{"formula": "K2TeCl6", "sg": "P2_1/c, #14", "xc": "r2SCAN+rVV10", "EFG tensor eigenvalue Vzz for K [×10²¹ V/m²]": 0.53, "K quadrupolar asymmetry parameter ηQ": 0.89, "magnitude of the K quadrupole coupling constant [MHz]": 0.779, "highest nuclear quadrupole resonance frequency of potassium [MHz]": 0.438, "EFG tensor eigenvalue Vzz for Te [×10²¹ V/m²]": -1.26, "Te quadrupolar asymmetry parameter ηQ": 0.19}
{"formula": "CoRuSi", "sg": "Pnma, #62", "xc": "r²SCAN", "EFG tensor eigenvalue Vzz for Co [×10²¹ V/m²]": 1.80, "Co quadrupolar asymmetry parameter ηQ": 0.38, "magnitude of the Co quadrupole coupling constant [MHz]": 18.3, "highest nuclear quadrupole resonance frequency of cobalt [MHz]": 3.87, "EFG tensor eigenvalue Vzz for Ru [×10²¹ V/m²]": -5.59, "Ru quadrupolar asymmetry parameter ηQ": 0.44}
{"formula": "Tl2AgU2S6", "sg": "C2/m", "xc": "r2SCAN+rVV10", "EFG tensor eigenvalue Vzz for Tl [×10²¹ V/m²]": -7.20, "Tl quadrupolar asymmetry parameter ηQ": 0.08, "EFG tensor eigenvalue Vzz for Ag [×10²¹ V/m²]": -5.31, "Ag quadrupolar asymmetry parameter ηQ": 0.51}
{"formula": "Gd3FeAlS7", "sg": "P6_3, #173", "xc": "r²SCAN", "EFG tensor eigenvalue Vzz for Al [×10²¹ V/m²]": -0.21, "Al quadrupolar asymmetry parameter ηQ": 0.54, "magnitude of the Al quadrupole coupling constant [MHz]": 0.761, "highest nuclear quadrupole resonance frequency of aluminum [MHz]": 0.217}
{"formula": "NiAl5", "sg": "I4/mcm, #140", "xc": "r²SCAN", "EFG tensor eigenvalue Vzz for Ni [×10²¹ V/m²]": 0.89, "Ni quadrupolar asymmetry parameter ηQ": 0.00, "magnitude of the Ni quadrupole coupling constant [MHz]": 3.47, "highest nuclear quadrupole resonance frequency of nickel [MHz]": 1.73}
{"formula": "LaIr5Si2", "sg": "Immm, #71", "xc": "r²SCAN", "EFG tensor eigenvalue Vzz for La [×10²¹ V/m²]": 3.76, "La quadrupolar asymmetry parameter ηQ": 0.42, "magnitude of the La quadrupole coupling constant [MHz]": 18.7, "highest nuclear quadrupole resonance frequency of lanthanum [MHz]": 3.94, "EFG tensor eigenvalue Vzz for Si [×10²¹ V/m²]": 3.55}
{"formula": "La3RhSb", "sg": "Pnma, #62", "xc": "r2SCAN+rVV10", "EFG tensor eigenvalue Vzz for Rh [×10²¹ V/m²]": 20.6, "Rh quadrupolar asymmetry parameter ηQ": 0.09, "EFG tensor eigenvalue Vzz for Sb [×10²¹ V/m²]": -2.49, "Sb quadrupolar asymmetry parameter ηQ": 0.43, "magnitude of the Sb quadrupole coupling constant [MHz]": 32.8, "highest nuclear quadrupole resonance frequency of antimony [MHz]": 9.51}
{"formula": "NbMn4Ir", "sg": "F-43m, #216", "xc": "r²SCAN", "EFG tensor eigenvalue Vzz for Nb [×10²¹ V/m²]": -1.17, "Nb quadrupolar asymmetry parameter ηQ": 0.00, "magnitude of the Nb quadrupole coupling constant [MHz]": 9.06, "highest nuclear quadrupole resonance frequency of niobium [MHz]": 1.51, "EFG tensor eigenvalue Vzz for Mn [×10²¹ V/m²]": 1.38, "Mn quadrupolar asymmetry parameter ηQ": 0.34}
{"formula": "BiHfSbO6", "sg": "P-31c", "xc": "r²SCAN", "EFG tensor eigenvalue Vzz for Bi [×10²¹ V/m²]": -4.22, "Bi quadrupolar asymmetry parameter ηQ": 0.00, "magnitude of the Bi quadrupole coupling constant [MHz]": 43.1, "highest nuclear quadrupole resonance frequency of bismuth [MHz]": 7.18, "EFG tensor eigenvalue Vzz for Hf [×10²¹ V/m²]": 15.0, "Hf quadrupolar asymmetry parameter ηQ": 0.00}
{"formula": "ordered W0.5Mo0.5", "sg": "P4/nmm, #129", "xc": "r²SCAN", "EFG tensor eigenvalue Vzz for W [×10²¹ V/m²]": -1.87, "W quadrupolar asymmetry parameter ηQ": 0.00, "EFG tensor eigenvalue Vzz for Mo [×10²¹ V/m²]": 0.85, "Mo quadrupolar asymmetry parameter ηQ": 0.00, "magnitude of the Mo quadrupole coupling constant [MHz]": 0.450, "highest nuclear quadrupole resonance frequency of molybdenum [MHz]": 0.135}
{"formula": "BaCaGaF7", "sg": "P2/c, #13", "xc": "r²SCAN", "EFG tensor eigenvalue Vzz for Ba [×10²¹ V/m²]": 7.67, "Ba quadrupolar asymmetry parameter ηQ": 0.47, "magnitude of the Ba quadrupole coupling constant [MHz]": 43.8, "highest nuclear quadrupole resonance frequency of barium [MHz]": 22.7, "EFG tensor eigenvalue Vzz for Ga [×10²¹ V/m²]": -1.27, "Ga quadrupolar asymmetry parameter ηQ": 0.79}
{"formula": "AgIn3As2Te2", "sg": "P-4m2", "xc": "r2SCAN+rVV10", "EFG tensor eigenvalue Vzz for Ag [×10²¹ V/m²]": -3.48, "Ag quadrupolar asymmetry parameter ηQ": 0.00, "EFG tensor eigenvalue Vzz for As [×10²¹ V/m²]": -1.51, "As quadrupolar asymmetry parameter ηQ": 0.82, "magnitude of the As quadrupole coupling constant [MHz]": 11.3, "highest nuclear quadrupole resonance frequency of arsenic [MHz]": 6.27}